{"formula": "Ba1 Ga1 Pd1 Sr1", "sg": "R3m", "case": "at 2 GPa", "xc": "DFT-PBEsol", "V/N [Å3/atom]": 31.7}